[r2SCAN meta-GGA] ZrTa2Ga4 [I4/mmm, #139]: interband ε2 (0.5 eV) = 60, interband ε2 (0.75 eV) = 49, interband ε2 (1 eV) = 33, interband ε2 (1.25 eV) = 29, interband ε2 (1.5 eV) = 28, interband ε2 (2 eV) = 18